Calculated properties

Compound	Method	Remark	Minimum thermal conductivity at 300 K (Cahill-Pohl model) [W/m-K]	Cahill-Pohl lower limit to the thermal conductivity at high T [W/m-K]	Longitudinal acoustic velocity [km/s]	Transverse elastic wave velocity [km/s]
amorphous Ge17Se55Te28	r2SCAN+rVV10	a learned potential made the glass; its conductivities tend to be high	0.24	0.24	2.12	1.16